Computed values

Compound	Space group	Functional	Result
Sr3Fe3TaSi2O14	P321	r²SCAN+U	1D u_rms(Sr) at 298 K 0.095 Å; 1D u_rms(Fe) at 298 K 0.086 Å; 1D u_rms(Ta) at 298 K 0.081 Å; 1D u_rms(Si) at 298 K 0.082 Å; 1D u_rms(O) at 298 K 0.111 Å
PtY₂BaO₅	P4/mbm, No. 127	DFT-r2SCAN	1D u_rms(Ba) at 298 K 0.084 Å; 1D u_rms(Y) at 298 K 0.067 Å; 1D u_rms(Pt) at 298 K 0.057 Å; 1D u_rms(O) at 298 K 0.091 Å
Pd₄TiZrHfAs₄	Pm, No. 6	DFT-r2SCAN	1D u_rms(Hf) at 298 K 0.072 Å; 1D u_rms(Zr) at 298 K 0.069 Å; 1D u_rms(Ti) at 298 K 0.076 Å; 1D u_rms(Pd) at 298 K 0.084 Å; 1D u_rms(As) at 298 K 0.075 Å
Sr₄N₂HBr	R3̄m, No. 166	DFT-r2SCAN	1D u_rms(Sr) at 298 K 0.092 Å; 1D u_rms(N) at 298 K 0.098 Å; 1D u_rms(H) at 298 K 0.189 Å; 1D u_rms(Br) at 298 K 0.109 Å
FeBi₂YO₆	R3, No. 146	r²SCAN+U	1D u_rms(Y) at 298 K 0.084 Å; 1D u_rms(Bi) at 298 K 0.094 Å; 1D u_rms(Fe) at 298 K 0.080 Å; 1D u_rms(O) at 298 K 0.101 Å
Sr2In2O5	C2/m	DFT-r2SCAN	1D u_rms(Sr) at 298 K 0.079 Å; 1D u_rms(In) at 298 K 0.069 Å; 1D u_rms(O) at 298 K 0.086 Å
PtLi₂O₃	C2/m, No. 12	DFT-r2SCAN	1D u_rms(Li) at 298 K 0.130 Å; 1D u_rms(Pt) at 298 K 0.056 Å; 1D u_rms(O) at 298 K 0.078 Å
SrGaSbO	P63mc	DFT-r2SCAN	1D u_rms(Sr) at 298 K 0.100 Å; 1D u_rms(Ga) at 298 K 0.099 Å; 1D u_rms(Sb) at 298 K 0.096 Å; 1D u_rms(O) at 298 K 0.104 Å
GdCuO2	P63/mmc	DFT-r2SCAN	1D u_rms(Gd) at 298 K 0.089 Å; 1D u_rms(Cu) at 298 K 0.115 Å; 1D u_rms(O) at 298 K 0.091 Å
Al₄P₆S₁₈	C2, No. 5	r²SCAN+rVV10	1D u_rms(Al) at 298 K 0.103 Å; 1D u_rms(P) at 298 K 0.092 Å; 1D u_rms(S) at 298 K 0.105 Å
CrN	P6₃/mmc, No. 194	DFT-r2SCAN	1D u_rms(Cr) at 298 K 0.050 Å; 1D u_rms(N) at 298 K 0.056 Å
zinc blende CoO	F4̄3m, No. 216	r²SCAN+U	1D u_rms(Co) at 298 K 0.086 Å; 1D u_rms(O) at 298 K 0.086 Å
Bi₂SeO₁₀Te₂	C2/c, No. 15	DFT-r2SCAN	1D u_rms(Bi) at 298 K 0.108 Å; 1D u_rms(Te) at 298 K 0.102 Å; 1D u_rms(Se) at 298 K 0.106 Å; 1D u_rms(O) at 298 K 0.145 Å
ordered Mg₀.₅Hg₀.₅S	P4̄m2, No. 115	DFT-r2SCAN	1D u_rms(Mg) at 298 K 0.130 Å; 1D u_rms(Hg) at 298 K 0.170 Å; 1D u_rms(S) at 298 K 0.127 Å
Lu6WO12	R-3	DFT-r2SCAN	1D u_rms(Lu) at 298 K 0.067 Å; 1D u_rms(W) at 298 K 0.055 Å; 1D u_rms(O) at 298 K 0.079 Å
SnHgCu₂S₄	I4̄2m, No. 121	DFT-r2SCAN	1D u_rms(Cu) at 298 K 0.135 Å; 1D u_rms(Hg) at 298 K 0.144 Å; 1D u_rms(Sn) at 298 K 0.097 Å; 1D u_rms(S) at 298 K 0.104 Å
SnCdYb	P6̄2m, No. 189	DFT-r2SCAN	1D u_rms(Yb) at 298 K 0.106 Å; 1D u_rms(Cd) at 298 K 0.118 Å; 1D u_rms(Sn) at 298 K 0.099 Å
RbZn4As2P	P4/mmm	DFT-r2SCAN	1D u_rms(Rb) at 298 K 0.153 Å; 1D u_rms(Zn) at 298 K 0.130 Å; 1D u_rms(As) at 298 K 0.110 Å; 1D u_rms(P) at 298 K 0.119 Å
K₃CuC₄N₄	R3c, No. 161	DFT-r2SCAN	1D u_rms(K) at 298 K 0.188 Å; 1D u_rms(Cu) at 298 K 0.162 Å; 1D u_rms(C) at 298 K 0.165 Å; 1D u_rms(N) at 298 K 0.194 Å
RhSrBaO₃	C2/m, No. 12	DFT-r2SCAN	1D u_rms(Ba) at 298 K 0.081 Å; 1D u_rms(Sr) at 298 K 0.079 Å; 1D u_rms(Rh) at 298 K 0.066 Å; 1D u_rms(O) at 298 K 0.090 Å
kyawthuite (BiSbO₄)	-	DFT-r2SCAN	1D u_rms(Bi) at 298 K 0.082 Å; 1D u_rms(Sb) at 298 K 0.060 Å; 1D u_rms(O) at 298 K 0.081 Å
MnKSb	P4/nmm, No. 129	r²SCAN+rVV10	1D u_rms(K) at 298 K 0.135 Å; 1D u_rms(Mn) at 298 K 0.113 Å; 1D u_rms(Sb) at 298 K 0.107 Å
Fe8Co	I4/mmm	DFT-r2SCAN	1D u_rms(Fe) at 298 K 0.067 Å; 1D u_rms(Co) at 298 K 0.064 Å
HfMnBa₂Se₅	Cmc2₁, No. 36	r²SCAN+rVV10	1D u_rms(Ba) at 298 K 0.113 Å; 1D u_rms(Mn) at 298 K 0.123 Å; 1D u_rms(Hf) at 298 K 0.104 Å; 1D u_rms(Se) at 298 K 0.105 Å
MgAl2O4 spinel	Fd-3m	DFT-r2SCAN	1D u_rms(Mg) at 298 K 0.063 Å; 1D u_rms(Al) at 298 K 0.057 Å; 1D u_rms(O) at 298 K 0.062 Å
CoAgPO₄	P1̄, No. 2	r²SCAN+U	1D u_rms(Ag) at 298 K 0.140 Å; 1D u_rms(Co) at 298 K 0.086 Å; 1D u_rms(P) at 298 K 0.076 Å; 1D u_rms(O) at 298 K 0.103 Å
layered perovskite NiK₂F₄	-	r²SCAN+U	1D u_rms(K) at 298 K 0.119 Å; 1D u_rms(Ni) at 298 K 0.080 Å; 1D u_rms(F) at 298 K 0.120 Å
MgZn3O4	Pmn21	DFT-r2SCAN	1D u_rms(Mg) at 298 K 0.083 Å; 1D u_rms(Zn) at 298 K 0.086 Å; 1D u_rms(O) at 298 K 0.084 Å
CoAl2O4	Fd-3m	r²SCAN+U	1D u_rms(Co) at 298 K 0.063 Å; 1D u_rms(Al) at 298 K 0.058 Å; 1D u_rms(O) at 298 K 0.063 Å
Co₃NiMgO₈	R3̄m, No. 166	r²SCAN+U	1D u_rms(Mg) at 298 K 0.078 Å; 1D u_rms(Ni) at 298 K 0.068 Å; 1D u_rms(Co) at 298 K 0.059 Å; 1D u_rms(O) at 298 K 0.074 Å
Ta₂Se	P4/nmm, No. 129	r²SCAN+rVV10	1D u_rms(Ta) at 298 K 0.065 Å; 1D u_rms(Se) at 298 K 0.076 Å
Sr2MgAs2	Cmc21	r²SCAN+rVV10	1D u_rms(Sr) at 298 K 0.105 Å; 1D u_rms(Mg) at 298 K 0.103 Å; 1D u_rms(As) at 298 K 0.096 Å